* C10H11ClN2O2S (space group P-1, triclinic): r2SCAN+rVV10 magnitude of CQ(Cl) 68.4 MHz, highest Cl NQR frequency 34.3 MHz
* MgZr(SO4)3 (space group R3c, rhombohedral): DFT-r2SCAN magnitude of CQ(Zr) 7.62 MHz, highest Zr NQR frequency 2.28 MHz, Vzz at the S nucleus -3.87 ×10²¹ V/m², EFG asymmetry parameter η at the S site 0.36, magnitude of CQ(S) 6.50 MHz, highest S NQR frequency 3.32 MHz
* CsLi2Cl2F (space group Cmcm, orthorhombic): r2SCAN+rVV10 magnitude of CQ(Li) 0.112 MHz, highest Li NQR frequency 0.057 MHz, Vzz at the Cl nucleus -1.13 ×10²¹ V/m², EFG asymmetry parameter η at the Cl site 0.72, magnitude of CQ(Cl) 2.23 MHz, highest Cl NQR frequency 1.21 MHz
* BaLa2VN4 (space group Cmcm, orthorhombic): DFT-r2SCAN magnitude of CQ(La) 17.5 MHz, highest La NQR frequency 3.47 MHz, Vzz at the V nucleus -5.23 ×10²¹ V/m², EFG asymmetry parameter η at the V site 0.68, magnitude of CQ(V) 6.57 MHz, highest V NQR frequency 1.34 MHz
* Rb2LiInBi2 (space group Ibam, orthorhombic): r2SCAN+rVV10 magnitude of CQ(Li) 0.050 MHz, highest Li NQR frequency 0.027 MHz, Vzz at the In nucleus 3.28 ×10²¹ V/m², EFG asymmetry parameter η at the In site 0.00, magnitude of CQ(In) 61.3 MHz, highest In NQR frequency 10.2 MHz
* Li3TeS3Br (space group R3m): DFT-r2SCAN magnitude of CQ(Br) 33.2 MHz, highest Br NQR frequency 16.6 MHz
* Cu2Sb3 (space group R-3c): DFT-r2SCAN magnitude of CQ(Sb) 172 MHz, highest Sb NQR frequency 46.3 MHz
* Nb5VRu2 (space group I4/mmm, tetragonal): DFT-r2SCAN magnitude of CQ(Ru) 82.9 MHz, highest Ru NQR frequency 24.2 MHz
* La2CoN3 (space group Immm, orthorhombic): DFT-r2SCAN magnitude of CQ(Co) 50.1 MHz, highest Co NQR frequency 10.6 MHz
* LaCo2Ge2 (space group I4/mmm, tetragonal): DFT-r2SCAN magnitude of CQ(Co) 32.5 MHz, highest Co NQR frequency 6.63 MHz, Vzz at the Ge nucleus 9.76 ×10²¹ V/m², EFG asymmetry parameter η at the Ge site 0.08, magnitude of CQ(Ge) 46.2 MHz, highest Ge NQR frequency 7.70 MHz
* ZnNiMnTe3 (space group P21/m, monoclinic): r2SCAN+rVV10 magnitude of CQ(Ni) 5.24 MHz, highest Ni NQR frequency 2.94 MHz, Vzz at the Mn nucleus 0.75 ×10²¹ V/m², EFG asymmetry parameter η at the Mn site 0.52, magnitude of CQ(Mn) 6.00 MHz, highest Mn NQR frequency 1.72 MHz
* Bi2O2S (space group P-3m1, trigonal): DFT-r2SCAN magnitude of CQ(O) 0.549 MHz, highest O NQR frequency 0.165 MHz, Vzz at the S nucleus 2.89 ×10²¹ V/m², EFG asymmetry parameter η at the S site 0.00, magnitude of CQ(S) 4.85 MHz, highest S NQR frequency 2.42 MHz
* NiZrS2 (space group Pnma): DFT-r2SCAN magnitude of CQ(Zr) 6.17 MHz, highest Zr NQR frequency 1.72 MHz
* LiBaAgGeS4 (space group I-4): DFT-r2SCAN magnitude of CQ(Ge) 2.04 MHz, highest Ge NQR frequency 0.341 MHz, Vzz at the S nucleus 13.3 ×10²¹ V/m², EFG asymmetry parameter η at the S site 0.36, magnitude of CQ(S) 22.2 MHz, highest S NQR frequency 11.4 MHz
* NiMnTaO6 (space group P42nm): r2SCAN+U magnitude of CQ(Mn) 15.2 MHz, highest Mn NQR frequency 4.13 MHz, Vzz at the Ta nucleus -20.2 ×10²¹ V/m², EFG asymmetry parameter η at the Ta site 0.02, magnitude of CQ(Ta) 1550 MHz, highest Ta NQR frequency 332 MHz
* MnCrI4 (space group C2/m, monoclinic): r2SCAN+U+rVV10 magnitude of CQ(Cr) 32.4 MHz, highest Cr NQR frequency 16.2 MHz
* LaMgCu (space group C2/m, monoclinic): DFT-r2SCAN magnitude of CQ(Mg) 3.40 MHz, highest Mg NQR frequency 0.931 MHz, Vzz at the Cu nucleus 6.61 ×10²¹ V/m², EFG asymmetry parameter η at the Cu site 0.36, magnitude of CQ(Cu) 35.2 MHz, highest Cu NQR frequency 18.0 MHz
* SrLa2Sn2 (space group P4/mbm): DFT-r2SCAN magnitude of CQ(La) 37.6 MHz, highest La NQR frequency 7.96 MHz, Vzz at the Sn nucleus 17.6 ×10²¹ V/m², EFG asymmetry parameter η at the Sn site 0.03
* Ni6AlGe (space group P4/mmm, tetragonal): DFT-r2SCAN magnitude of CQ(Ge) 1.07 MHz, highest Ge NQR frequency 0.178 MHz
* Y6ZnSb2 (space group P-62m): r2SCAN+rVV10 magnitude of CQ(Sb) 8.47 MHz, highest Sb NQR frequency 2.54 MHz
* KLiV2O6 (space group C2/c, monoclinic): DFT-r2SCAN magnitude of CQ(Li) 0.098 MHz, highest Li NQR frequency 0.050 MHz, Vzz at the V nucleus -3.57 ×10²¹ V/m², EFG asymmetry parameter η at the V site 0.14, magnitude of CQ(V) 4.49 MHz, highest V NQR frequency 0.961 MHz
* RuBr2Cl2 (space group Cmmm): r2SCAN+rVV10 magnitude of CQ(Br) 294 MHz, highest Br NQR frequency 149 MHz, Vzz at the Cl nucleus 14.1 ×10²¹ V/m², EFG asymmetry parameter η at the Cl site 0.10, magnitude of CQ(Cl) 27.8 MHz, highest Cl NQR frequency 13.9 MHz
* Ni7InGe2 (space group I4/mmm): DFT-r2SCAN magnitude of CQ(Ge) 4.64 MHz, highest Ge NQR frequency 0.774 MHz
* MoOCl4 (space group P-1): r2SCAN+rVV10 magnitude of CQ(O) 1.78 MHz, highest O NQR frequency 0.514 MHz